Calculations on K1 Pm1 Te4 (P4/nbm) with r²SCAN+rVV10 shifted to the HSE06 gap yield a static refractive index n(0) of 3.03, an ion-clamped dielectric constant of 9.16, a real refractive index (589 nm) of 4.14, a birefringence Δn at long wavelengths of 0.860, a birefringence value (Δn) at λ = 589 nm of 2.065 and a direct-transition absorption onset at α = 1 × 10⁴ cm⁻¹ of 1.87 eV.
Calculations on Fe1 Mg2 O4 (Cmmm) with r²SCAN+U shifted to the HSE06 gap yield a static refractive index n(0) of 2.10, an ion-clamped dielectric constant of 4.41, a real refractive index (589 nm) of 2.21, a birefringence Δn at long wavelengths of 0.287, a birefringence value (Δn) at λ = 589 nm of 0.358 and an Abbe value of 12.
With r²SCAN+rVV10 shifted to the HSE06 gap, we obtain for Cs3AuF2 (Pmc21) a static refractive index n(0) of 1.89, an ion-clamped dielectric constant of 3.57, a real refractive index (589 nm) of 2.00, a birefringence Δn at long wavelengths of 0.089, a birefringence value (Δn) at λ = 589 nm of 0.174 and an Abbe value of 8.2.
Calculations on Mn5SnO8 (C2) with r²SCAN+U shifted to the HSE06 gap yield a static refractive index n(0) of 2.32, an ion-clamped dielectric constant of 5.40, a real refractive index (589 nm) of 2.32, a birefringence Δn at long wavelengths of 0.286, a birefringence value (Δn) at λ = 589 nm of 0.261 and a direct-transition absorption onset at α = 1 × 10⁴ cm⁻¹ of 1.51 eV.
With r²SCAN shifted to the HSE06 gap, we obtain for Ba3 In2 Mo1 O9 (Immm) a static refractive index n(0) of 2.15, an ion-clamped dielectric constant of 4.63, a real refractive index (589 nm) of 2.23, a birefringence Δn at long wavelengths of 0.012, a birefringence value (Δn) at λ = 589 nm of 0.015 and an Abbe value of 18.
Calculations on Rb2PtS2 (Cmc21) with r²SCAN+rVV10 shifted to the HSE06 gap yield a static refractive index n(0) of 2.23, an ion-clamped dielectric constant of 4.97, a real refractive index (589 nm) of 2.36, a birefringence Δn at long wavelengths of 0.453, a birefringence value (Δn) at λ = 589 nm of 0.576 and a direct-transition absorption onset at α = 1 × 10⁴ cm⁻¹ of 3.04 eV.
Calculations on Cd1 Cl6 La1 Rb1 (P3̄1c) with r²SCAN+rVV10 shifted to the HSE06 gap yield a static refractive index n(0) of 1.67, an ion-clamped dielectric constant of 2.80, a real refractive index (589 nm) of 1.70, a birefringence Δn at long wavelengths of 0.022, a birefringence value (Δn) at λ = 589 nm of 0.025 and an Abbe value of 39.
With r²SCAN shifted to the HSE06 gap, we obtain for F7 Fr3 Pu1 (Cm) a static refractive index n(0) of 1.52, an ion-clamped dielectric constant of 2.32, a real refractive index (589 nm) of 1.53, a birefringence Δn at long wavelengths of 0.018, a birefringence value (Δn) at λ = 589 nm of 0.020 and an Abbe value of 72.
With r²SCAN+rVV10 shifted to the HSE06 gap, we obtain for MnScInSe3 (P21/m) a static refractive index n(0) of 2.87, an ion-clamped dielectric constant of 8.26, a real refractive index (589 nm) of 3.41, a birefringence Δn at long wavelengths of 0.070, a birefringence value (Δn) at λ = 589 nm of 0.091 and a direct-transition absorption onset at α = 1 × 10⁴ cm⁻¹ of 2.05 eV.
Calculations on Na3 Np3 Pa1 S8 (R3̄m) with r²SCAN shifted to the HSE06 gap yield a static refractive index n(0) of 2.42, an ion-clamped dielectric constant of 5.85, a real refractive index (589 nm) of 2.74, a birefringence Δn at long wavelengths of 0.432, a birefringence value (Δn) at λ = 589 nm of 0.860 and a direct-transition absorption onset at α = 1 × 10⁴ cm⁻¹ of 1.58 eV.
Calculations on Ba1 O12 Rb4 U3 (Im3̄m) with r²SCAN shifted to the HSE06 gap yield a static refractive index n(0) of 1.95, an ion-clamped dielectric constant of 3.82, a real refractive index (589 nm) of 2.01, an Abbe value of 23, a direct-transition absorption onset at α = 1 × 10⁴ cm⁻¹ of 4.07 eV and a calculated absorption onset energy minus bandgap of 0.23 eV.
With r²SCAN+U shifted to the HSE06 gap, we obtain for Mn5 O24 P6 V1 (P1) a static refractive index n(0) of 1.95, an ion-clamped dielectric constant of 3.79, a real refractive index (589 nm) of 2.17, a birefringence Δn at long wavelengths of 0.074, a birefringence value (Δn) at λ = 589 nm of 0.240 and a direct-transition absorption onset at α = 1 × 10⁴ cm⁻¹ of 2.32 eV.
Calculations on Rb3 Sc2 Sm1 Te6 (C2/m) with r²SCAN+rVV10 shifted to the HSE06 gap yield a static refractive index n(0) of 2.55, an ion-clamped dielectric constant of 6.51, a real refractive index (589 nm) of 2.94, a birefringence Δn at long wavelengths of 0.204, a birefringence value (Δn) at λ = 589 nm of 0.432 and a direct-transition absorption onset at α = 1 × 10⁴ cm⁻¹ of 2.43 eV.
Calculations on Ag2 F4 Mg1 (I4/mmm) with r²SCAN shifted to the HSE06 gap yield a static refractive index n(0) of 1.63, an ion-clamped dielectric constant of 2.65, a real refractive index (589 nm) of 1.65, a birefringence Δn at long wavelengths of 0.024, a birefringence value (Δn) at λ = 589 nm of 0.029 and an Abbe value of 43.
With r²SCAN+U shifted to the HSE06 gap, we obtain for Al4 O9 V2 (P3̄c1) a static refractive index n(0) of 1.88, an ion-clamped dielectric constant of 3.53, a real refractive index (589 nm) of 1.91, a birefringence Δn at long wavelengths of 0.034, a birefringence value (Δn) at λ = 589 nm of 0.039 and a direct-transition absorption onset at α = 1 × 10⁴ cm⁻¹ of 2.89 eV.
Calculations on Hf3 Rb4 S14 (C2/c) with r²SCAN+rVV10 shifted to the HSE06 gap yield a static refractive index n(0) of 2.25, an ion-clamped dielectric constant of 5.06, a real refractive index (589 nm) of 2.38, a birefringence Δn at long wavelengths of 0.173, a birefringence value (Δn) at λ = 589 nm of 0.229 and an Abbe value of 10.